Calculated properties

36H-SiC (space group P3m1), -0.75% biaxial strain in the (0001) plane by CHGNet 0.3.0 (machine-learned potential) → strain energy 1.035 meV per atom, mean biaxial stress (tension positive) -2.178 GPa
Cu2CdSnS2Se2 (space group C2), +0.75% biaxial strain in the (001) plane by r2SCAN → strain energy 0.681 meV per atom, mean biaxial stress (tension positive) 0.635 GPa
ZnHfN2 (space group I-42d), +1.6% isotropic strain within the (001) plane by PET-MAD-S 1.6 (machine-learned potential) → strain energy 3.153 meV per atom, mean biaxial stress (tension positive) 2.315 GPa
Ag2CdZn3Ga2S8 (space group P1), -3% [010] uniaxial strain by SevenNet-0 (machine-learned potential) → strain energy 3.460 meV per atom, uniaxial stress (+ tensile, − compressive) -1.647 GPa